Formula, Space group, Case, Method, Lattice thermal conductivity along c at 300 K by the Boltzmann equation in r2SCAN [W/(m K)]
IrP2 (iridium diphosphide), P2_1/c, temperature: 300, r²SCAN, 52.97
ZnGa2SnN4, I-42m, temperature: 300, r²SCAN, 74.33